DFT results

Ga1 Ge1 N1 Sr2 (space group P2_1/m), H at an interstitial site (H_{i}), growth conditions giving the lowest defect formation energy / r2SCAN with HSE06 band edges / defect formation energy of the +1 charge state for EF at the valence band edge 0.56 eV / defect formation energy of the -1 charge state for EF at the valence band edge 1.25 eV